Computed values

Within RPBE, the (111) facet of Tc₂ThB₂ in Fddd (remark: on (111), nearest to B and Tc) is found to have a DFT-RPBE N₂ dissociation barrier starting from the gas-phase molecule of 0.07 eV, a ΔE‡(N₂* dissociation, RPBE) of 1.04 eV, a N₂ dissociation TS energy (RPBE) of 0.07 eV and a final-state energy EFS for N₂ dissociation (adjacent fragments, RPBE) of -1.77 eV.